First-principles data

According to r2SCAN, ScNb2Pd9 (P4/mmm) has a g(EF) of 0.64 per eV per atom.
At the HSE06 level, YNdRb2S4 (P2/m) (remark: 4f levels left out) shows a computed electronic band gap of 3.16 eV.
According to r2SCAN, Al4Pd2RhLa (R-3m) has a hyperbolic bandwidth of 0.00 eV and an average imaginary part of the interband relative permittivity (800–2500 nm) of 36.
According to r2SCAN+rVV10, CoVSe3 (Ama2) has an electron affinity (EA) of a single layer of 5.24 eV, a layer thickness between outermost atomic planes of 7.56 Å, a bulk interlayer spacing of 10.62 Å and a nearest atom-pair distance across the interlayer gap of 3.57 Å.
At the HSE06 level, InFe2Br8 (Cm) shows a computed Eg (direct) of 1.59 eV.
At the r2SCAN level, Tl3Eu (P6_3/mmc) shows an elastic shear modulus of 8.5 GPa, an E-modulus of 23.7 GPa, a Poisson's coefficient ν of 0.39, a volumetric mass density of 11.1 g cm⁻³, a hydrostatic bulk modulus of 36.5 GPa and an elastic anisotropy index Aᵁ of 1.1.
At the r2SCAN level, Pd2Au6Sn (P42/mnm) shows a number of electrons in occupied 5p states per Sn atom of 2.7 and a barycentre of the filled part of the Sn 5p band referenced to the Fermi energy of -4.51 eV.
At the HSE06 level, C24H22I6S6 (P-1) shows a computed Eg (direct) of 1.47 eV, a computed Eg (with SOC) of 1.32 eV and a computed lowest direct energy gap with spin–orbit effects of 1.35 eV.
At the PBEsol level, ZnSr3O4 (Cmmm) shows a lowest zone-center optical phonon frequency (negative if imaginary) of -86.00 cm-1.
According to r2SCAN+U, V6Cu7O19 (P-1) has a maximum magnetic moment on an individual atom of 0.66 μB, a saturation magnetic polarisation Js of 0.00 T and an energy by which FM order is favored over the best competing order of -4 meV per magnetic atom.
At the r2SCAN level, GaSc2O4 (Immm) shows a maximum magnetic moment on an individual atom of 0.11 μB, a saturation magnetic polarisation Js of 0.00 T and an energy by which FM order is favored over the best competing order of -5 meV per magnetic atom.
At the r2SCAN + SOC level, electrons in rhombohedral Sb2Se3 (R-3m) (remark: The undoped crystal's own electrons and holes change the coefficient by 10 μV/K or more up to 10¹⁸ per cm³ at 300 K, up to 10¹⁹ at 600 K and up to 10¹⁹ at 900 K, and the second set's often at heavier doping and lower temperature too. Those values, of which some even have their sign reversed, hang on the gap, and on giving electrons and holes the same relaxation time. r2SCAN usually makes a gap too narrow. HSE06 gives these bands a gap of 0.19 eV) shows a Seebeck coefficient S at T = 900 K and doping concentration 1e+19 cm⁻³ of -80 μV/K and a Seebeck coefficient S at T = 900 K and doping concentration 1e+20 cm⁻³ of -154 μV/K.